Formula; Symmetry; Method; Result
CaY4Sb5; Immm; r2SCAN+rVV10; "unscreened Drude plasma energy 2.56 eV; smallest principal Drude plasma energy ħω_p 2.04 eV; energy of the lowest plasmon mode 14.71 eV; solar energy absorption of an opaque layer 62 %; visible light transmittance of a 10 nm film 48 %; hyperbolic spectral bandwidth Δ(ħω) 0.00 eV"
intermetallic LaY2Al3; #123; r2SCAN meta-GGA; "unscreened Drude plasma energy 3.17 eV; smallest principal Drude plasma energy ħω_p 2.40 eV; energy of the lowest plasmon mode 12.91 eV; plasmonic FOM (−Re ε/Im ε) at 633 nm 0.12; solar energy absorption of an opaque layer 40 %; visible light transmittance of a 10 nm film 17 %"
intermetallic Ag2Zn8Al3; #10; r2SCAN meta-GGA; "unscreened Drude plasma energy 6.48 eV; smallest principal Drude plasma energy ħω_p 5.21 eV; energy of the lowest plasmon mode 12.14 eV; plasmonic FOM (−Re ε/Im ε) at 633 nm 0.83; solar energy absorption of an opaque layer 20 %; visible light transmittance of a 10 nm film 13 %"
Ti4NbRh3; P4/mmm; r2SCAN meta-GGA; "unscreened Drude plasma energy 4.04 eV; smallest principal Drude plasma energy ħω_p 2.35 eV; energy of the lowest plasmon mode 11.03 eV; solar energy absorption of an opaque layer 39 %; visible light transmittance of a 10 nm film 24 %; hyperbolic spectral bandwidth Δ(ħω) 0.00 eV"
intermetallic Zr8Rh; #139; r2SCAN meta-GGA; "unscreened Drude plasma energy 4.16 eV; smallest principal Drude plasma energy ħω_p 3.12 eV; energy of the lowest plasmon mode 16.36 eV; plasmonic FOM (−Re ε/Im ε) at 633 nm 0.52; solar energy absorption of an opaque layer 34 %; visible light transmittance of a 10 nm film 28 %"
Ca6Ag5In; Cmmm; r2SCAN meta-GGA; "unscreened Drude plasma energy 4.53 eV; smallest principal Drude plasma energy ħω_p 3.97 eV; energy of the lowest plasmon mode 10.21 eV; plasmonic FOM (−Re ε/Im ε) at 633 nm 1.1; solar energy absorption of an opaque layer 29 %; visible light transmittance of a 10 nm film 54 %"
La2Rh4GaSn3; P-4m2; r2SCAN meta-GGA; "unscreened Drude plasma energy 3.71 eV; smallest principal Drude plasma energy ħω_p 2.33 eV; energy of the lowest plasmon mode 13.02 eV; solar energy absorption of an opaque layer 43 %; visible light transmittance of a 10 nm film 29 %; hyperbolic spectral bandwidth Δ(ħω) 0.00 eV"
intermetallic Ti3Au2Ga3; #71; r2SCAN meta-GGA; "unscreened Drude plasma energy 2.98 eV; smallest principal Drude plasma energy ħω_p 2.44 eV; energy of the lowest plasmon mode 13.77 eV; solar energy absorption of an opaque layer 43 %; visible light transmittance of a 10 nm film 21 %; hyperbolic spectral bandwidth Δ(ħω) 0.00 eV"
MoNiPd4; P2/m; r2SCAN meta-GGA; "unscreened Drude plasma energy 4.70 eV; smallest principal Drude plasma energy ħω_p 2.92 eV; energy of the lowest plasmon mode 8.73 eV; plasmonic FOM (−Re ε/Im ε) at 633 nm 0.41; solar energy absorption of an opaque layer 28 %; visible light transmittance of a 10 nm film 14 %"
intermetallic Y2CuZn4Al3; #115; r2SCAN meta-GGA; "unscreened Drude plasma energy 5.23 eV; smallest principal Drude plasma energy ħω_p 5.02 eV; energy of the lowest plasmon mode 13.52 eV; plasmonic FOM (−Re ε/Im ε) at 633 nm 0.01; solar energy absorption of an opaque layer 39 %; visible light transmittance of a 10 nm film 27 %"
intermetallic Hf3Sn; #139; r2SCAN meta-GGA; "unscreened Drude plasma energy 3.86 eV; smallest principal Drude plasma energy ħω_p 3.35 eV; energy of the lowest plasmon mode 16.70 eV; solar energy absorption of an opaque layer 43 %; visible light transmittance of a 10 nm film 25 %; hyperbolic spectral bandwidth Δ(ħω) 0.00 eV"
Mo2C (dimolybdenum carbide); #164; r2SCAN meta-GGA; "unscreened Drude plasma energy 6.61 eV; smallest principal Drude plasma energy ħω_p 6.08 eV; energy of the lowest plasmon mode 20.91 eV; plasmonic FOM (−Re ε/Im ε) at 633 nm 0.09; solar energy absorption of an opaque layer 36 %; visible light transmittance of a 10 nm film 19 %"
MoNi4Pd; F-43m; r2SCAN meta-GGA; "unscreened Drude plasma energy 3.08 eV; energy of the lowest plasmon mode 9.24 eV; plasmonic FOM (−Re ε/Im ε) at 633 nm 0.48; solar energy absorption of an opaque layer 31 %; visible light transmittance of a 10 nm film 15 %; average imaginary part of the interband relative permittivity (800–2500 nm) 78"
Zr2V3Fe; R-3m; r2SCAN meta-GGA; "unscreened Drude plasma energy 3.51 eV; smallest principal Drude plasma energy ħω_p 3.41 eV; energy of the lowest plasmon mode 9.55 eV; plasmonic FOM (−Re ε/Im ε) at 633 nm 0.18; solar energy absorption of an opaque layer 37 %; visible light transmittance of a 10 nm film 16 %"
SrNiPN; #129; r2SCAN meta-GGA; "unscreened Drude plasma energy 3.63 eV; smallest principal Drude plasma energy ħω_p 1.75 eV; energy of the lowest plasmon mode 1.67 eV; energy width of the transparent range above the plasmon 0.12 eV; solar energy absorption of an opaque layer 59 %; visible light transmittance of a 10 nm film 66 %"
calcium yttrium hafnium arsenide Ca2YHfAs4; #10; r2SCAN meta-GGA; "unscreened Drude plasma energy 2.88 eV; smallest principal Drude plasma energy ħω_p 2.31 eV; energy of the lowest plasmon mode 16.11 eV; solar energy absorption of an opaque layer 61 %; visible light transmittance of a 10 nm film 42 %; hyperbolic spectral bandwidth Δ(ħω) 0.00 eV"